Calculated properties

With DFT (LDA), we obtain for Hg4TeS3 (space group P-43m, #215) a formation energy of -0.23 eV/atom.